1. Ce7Ni3 in P63mc, No. 186: r2SCAN meta-GGA electrons per atom (filled shells, Ce 5d) 2.4, band centre from the Fermi level (filled shells, Ce 5d) -1.53 eV, electrons per atom (filled shells, Ce 4f) 1.1, band centre from the Fermi level (filled shells, Ce 4f) -0.42 eV, electrons per atom (filled shells, Ni 3d) 8.8, band centre from the Fermi level (filled shells, Ni 3d) -2.31 eV
2. half-Heusler ScAuSn in F-43m, No. 216, substitutional nitrogen on the tin site (N_Sn): r2SCAN with HSE06 band edges transition level above valence band (0/-1) 0.03 eV, transition level below conduction band (0/-1) 0.28 eV
3. Ni2RuRh2 in P-3m1, No. 164: r2SCAN meta-GGA states at the Fermi level 1.35 per eV per atom
4. Cu2AlCrO4 in P-3m1, No. 164: r2SCAN+U gap slope with pressure 11.5 meV/GPa, calculated gap slope with log volume -1.92 eV, calculated least direct gap slope with log volume -1.93 eV, log moment slope with log volume 0.26, hydrostatic bulk modulus 167 GPa